compound; symmetry; theory; result
Co2 O5 Sb2; C2/c; r2SCAN+U+rVV10; "unit cell volume 476.6 Å³; number of formula units Z 4"
RuNi2Al3; P4/mmm; SevenNet-0 (machine-learned potential); "unit cell volume (6 atoms) 75.80 Å³; volume per atom 12.63 Å³"
matlockite-type SrIF; -; rev-vdW-DF2; "unit cell volume 159.1 Å³; number of formula units Z 2"
Au2 In1 Pd2 Sb1; P-4m2; GGA-PBEsol; unit cell volume (6 atoms) 121.4 Å³
Na1 Pt1 Sb1; F-43m; GGA-PBEsol; "unit cell volume 257.8 Å³; number of atoms in the cell 12; volume per atom 21.48 Å³"
Fe8 Ga1 N4; I4/m; GGA-PBEsol; "unit cell volume 240.8 Å³; number of atoms in the cell 26; volume per atom 9.261 Å³"
TiNbS4; P2/m; optPBE-vdW; "unit cell volume (Z = 1) 119.9 Å³; volume per atom 19.99 Å³"
Ba2 O8 Ti3 Y1; P4/mmm; r²SCAN; "unit cell volume 179.3 Å³; number of formula units Z 1"
CdZrO3; R-3c; MACE-MPA-0 (machine-learned potential); "unit cell volume (hexagonal axes) 404.3 Å³; number of formula units Z 6"
Hg3 S3 Se1 Zn1; Pm; Stillinger-Weber (force field); "unit cell volume 195.8 Å³; number of formula units Z 1; volume per atom 24.47 Å³"
In1 La1 Se3; Pnma; r2SCAN+rVV10; unit cell volume (20 atoms) 498.0 Å³
Al5 Ba2 Sn1 Sr3; P-6m2; r²SCAN; "unit cell volume 334.6 Å³; number of formula units Z 1"
MoSi2-type FeAl2; I4/mmm; r²SCAN; unit cell volume (Z = 2) 74.54 Å³
KIrSe2; R-3m; GGA-PBEsol; "unit cell volume (hexagonal axes) 267.6 Å³; number of formula units Z 3"
Mo3 Se6 Te2 W1; P3m1; rev-vdW-DF2; "unit cell volume 260.2 Å³; number of formula units Z 1"
cubic perovskite KCdF3; -; HSE06; unit cell volume (5 atoms) 86.82 Å³
In1 Ru1 Sc1 Zr1; P4mm; HSE06; "unit cell volume 77.48 Å³; number of formula units Z 1"
Cs3 Na2 P2 Rb1; P3m1; r²SCAN; "unit cell volume 303.1 Å³; number of atoms in the cell 8"
B2 Si1 Ti5; I4/mcm; r²SCAN; "unit cell volume 429.8 Å³; number of atoms in the cell 32"
Os1 Pd5; Cmmm; r²SCAN; unit cell volume (12 atoms) 176.3 Å³
Ir1 Ni3 Pd2; Amm2; r²SCAN; "unit cell volume (12 atoms) 156.2 Å³; volume per atom 13.02 Å³"
Cs1 Li1 Se3 Th1; Cmcm; r2SCAN+rVV10; unit cell volume (Z = 4) 746.6 Å³
La1 Lu1 Se3; Pnma; mBEEF; "unit cell volume 552.0 Å³; number of formula units Z 4; volume per atom 27.60 Å³"
Au2 Ba1 Ga1 Mg1; I-4m2; r²SCAN; "unit cell volume 240.0 Å³; number of atoms in the cell 10"
Bi2 O7 Se2; P-1; HSE06+D3; "unit cell volume 335.5 Å³; number of formula units Z 2; volume per atom 15.25 Å³"
Au1 Ba1 Si3; I4mm; AM05; "unit cell volume 201.1 Å³; number of formula units Z 2"
Ag1 La1 Sn1; P6_3mc; r²SCAN; "unit cell volume 160.8 Å³; number of atoms in the cell 6"
Al2 Ba3 Ge1 Si1; Imm2; PET-OMat-S (machine-learned potential); "unit cell volume 449.4 Å³; number of formula units Z 2"
C1 Ge2 Si9; P3m1; GGA-PBEsol; "unit cell volume 227.5 Å³; number of formula units Z 1; volume per atom 18.96 Å³"
ZnAlSbTe; R3m; r²SCAN; "unit cell volume (hexagonal axes) 348.6 Å³; number of formula units Z 3; volume per atom 29.05 Å³"
LiPF6; Fm-3m; r2SCAN+SOC; "unit cell volume 381.3 Å³; number of formula units Z 4"
Rb3CeU2Se6; C2/m; r2SCAN+rVV10; "unit cell volume (24 atoms) 777.8 Å³; volume per atom 32.41 Å³"